compound, symmetry, case, theory, average Mössbauer isomer shift (IS) referenced to InSb [mm/s]
Sb2 Zn1, P43212, 121Sb Mössbauer parameters, r2SCAN+rVV10, -0.22